First-principles data

- trigonal Ca10(PO4)6Te (space group P-3): r2SCAN meta-GGA isochoric heat capacity (50 K) 123 J/(mol K), isochoric heat capacity (100 K) 332 J/(mol K), isochoric heat capacity (200 K) 578 J/(mol K), isochoric heat capacity (298 K) 718 J/(mol K), isochoric heat capacity (600 K) 906 J/(mol K), isochoric heat capacity (1000 K) 976 J/(mol K)
- orthorhombic La2SnO5 (space group Pnma): r2SCAN meta-GGA isochoric heat capacity (50 K) 33.6 J/(mol K), isochoric heat capacity (100 K) 79.2 J/(mol K), isochoric heat capacity (200 K) 137.6 J/(mol K), isochoric heat capacity (298 K) 164.8 J/(mol K), isochoric heat capacity (600 K) 189.6 J/(mol K), isochoric heat capacity (1000 K) 196.0 J/(mol K)
- Co3NiP2 (space group Pmc21): r2SCAN meta-GGA energy above hull 34 meV/atom, cohesive energy 4.72 eV/atom, states at Fermi level 0.34 per eV per atom, unenhanced Sommerfeld coefficient 4.86 mJ/(mol K²), density 7.77 g/cm³
- orthorhombic Ba2ZnSbTe5 (space group Cmc2_1): r²SCAN+rVV10 energy above hull 66 meV/atom, cohesive energy 3.43 eV/atom, states at Fermi level 0.22 per eV per atom, unenhanced Sommerfeld coefficient 4.68 mJ/(mol K²), density 5.79 g/cm³, formation energy with spin-orbit coupling -1.037 eV/atom
- cubic ScFe4Zn (space group F-43m): r2SCAN meta-GGA energy above hull 113 meV/atom, cohesive energy 4.06 eV/atom, states at Fermi level 0.46 per eV per atom, unenhanced Sommerfeld coefficient 6.48 mJ/(mol K²), density 6.66 g/cm³
- Ir2Si (space group Pnma): r2SCAN meta-GGA energy above hull 75 meV/atom, cohesive energy 6.80 eV/atom, states at Fermi level 0.45 per eV per atom, unenhanced Sommerfeld coefficient 3.15 mJ/(mol K²), density 16.98 g/cm³, formation energy with spin-orbit coupling -0.463 eV/atom; vs measured: density = 17.066 g/cm³ (X-ray)
- Ti2InN (space group P63/mmc): r2SCAN meta-GGA heat capacity at constant pressure at 300 K 86.0 J/(mol K), specific heat at 300 K 0.382 J/(g K), electrons part of heat capacity 1.6 J/(mol K)
- tetragonal CaScSe2 (space group P4/mmm): PET-OMAD-S (machine-learned potential) entropy at 298.15 K 132.48 J/(mol K)
- (100)-oriented tetragonal WRu4Al3 surface (space group I4/mmm), 4.2 Å thick layer: PBEsol+DMFT electronic heat capacity coefficient γ 28.368 mJ/(mol K²)
- tetragonal Ag3Te (space group I4/mmm): r2SCAN meta-GGA energy above hull 105 meV/atom, cohesive energy 2.69 eV/atom, states at Fermi level 0.16 per eV per atom, unenhanced Sommerfeld coefficient 1.48 mJ/(mol K²), density 9.06 g/cm³, formation energy with spin-orbit coupling 0.034 eV/atom
- Au2GaAl6 (space group Immm): r2SCAN meta-GGA energy above hull 0.0 meV/atom, cohesive energy 3.80 eV/atom, states at Fermi level 0.18 per eV per atom, unenhanced Sommerfeld coefficient 3.87 mJ/(mol K²), density 6.39 g/cm³, formation energy with spin-orbit coupling -0.359 eV/atom
- trigonal Ir2Ni (space group P-3m1): PBEsol+DMFT electronic heat capacity coefficient γ 10.302 mJ/(mol K²)
- tetragonal Pt6AgZn (space group P4/mmm): r2SCAN meta-GGA energy above hull 36 meV/atom, cohesive energy 4.99 eV/atom, states at Fermi level 0.79 per eV per atom, unenhanced Sommerfeld coefficient 14.80 mJ/(mol K²), density 18.34 g/cm³, formation energy with spin-orbit coupling -0.160 eV/atom
- tetragonal Ag4Zn2Sn (space group I4/mmm): r2SCAN meta-GGA energy above hull 117 meV/atom, cohesive energy 2.44 eV/atom, states at Fermi level 0.29 per eV per atom, unenhanced Sommerfeld coefficient 4.76 mJ/(mol K²), density 8.92 g/cm³, formation energy with spin-orbit coupling 0.087 eV/atom
- IrVTe4 (space group Cm): r²SCAN+rVV10 energy above hull 64 meV/atom, cohesive energy 4.14 eV/atom, states at Fermi level 0.49 per eV per atom, unenhanced Sommerfeld coefficient 6.90 mJ/(mol K²), density 8.26 g/cm³, formation energy with spin-orbit coupling -0.372 eV/atom
- rhombohedral LaYTe2 (space group R3m): r²SCAN+rVV10 energy above hull 54 meV/atom, cohesive energy 5.05 eV/atom, states at Fermi level 0.37 per eV per atom, unenhanced Sommerfeld coefficient 3.48 mJ/(mol K²), density 6.36 g/cm³, formation energy with spin-orbit coupling -1.649 eV/atom
- Pb2AcInTe4 (space group I-4m2): r²SCAN+rVV10 energy above hull 63 meV/atom, cohesive energy 3.68 eV/atom, states at Fermi level 0.03 per eV per atom, unenhanced Sommerfeld coefficient 0.56 mJ/(mol K²), density 7.35 g/cm³, formation energy with spin-orbit coupling -0.793 eV/atom
- orthorhombic Mg2CoRuGe2 (space group Ibam): r2SCAN meta-GGA energy above hull 2 meV/atom, cohesive energy 3.99 eV/atom, states at Fermi level 0.30 per eV per atom, unenhanced Sommerfeld coefficient 4.20 mJ/(mol K²), density 5.98 g/cm³
- Sc4Ni2Cu3 (space group P-3m1): r2SCAN meta-GGA energy above hull 66 meV/atom, cohesive energy 4.41 eV/atom, states at Fermi level 0.63 per eV per atom, unenhanced Sommerfeld coefficient 13.41 mJ/(mol K²), density 5.70 g/cm³
- rhombohedral Al6C3N2 (space group R-3m): r2SCAN meta-GGA energy above hull 101 meV/atom, cohesive energy 5.54 eV/atom, states at Fermi level 0.05 per eV per atom, unenhanced Sommerfeld coefficient 1.3 mJ/(mol K²), density 3.04 g/cm³; vs measured: density = 3.04 g/cm³
- RuPtNi3Al5 (space group P4mm): PBEsol+DMFT electronic heat capacity coefficient γ 9.24 mJ/(mol K²)
- PdAg (space group Pmmn): GGA-PBEsol lowest optical phonon at the zone centre (negative if imaginary) 75.00 cm⁻¹, mean linear thermal expansion coefficient at 300 K 12.66 10⁻⁶/K, mean Grüneisen parameter at 300 K 2.291, heat capacity at constant pressure at 300 K 50.12 J/(mol K), entropy at 298.15 K 75.62 J/(mol K)
- tetragonal UMnGa5 (space group P4/mmm): r2SCAN meta-GGA energy above hull 0.0 meV/atom, cohesive energy 3.60 eV/atom, states at Fermi level 0.40 per eV per atom, unenhanced Sommerfeld coefficient 6.58 mJ/(mol K²), density 8.31 g/cm³, formation energy with spin-orbit coupling -0.326 eV/atom
- Yb2MnH6 (space group Fm-3m): r2SCAN meta-GGA energy above hull 0.0 meV/atom, cohesive energy 2.95 eV/atom, states at Fermi level 1.04 per eV per atom, unenhanced Sommerfeld coefficient 21.96 mJ/(mol K²), density 8.30 g/cm³, formation energy with spin-orbit coupling -0.600 eV/atom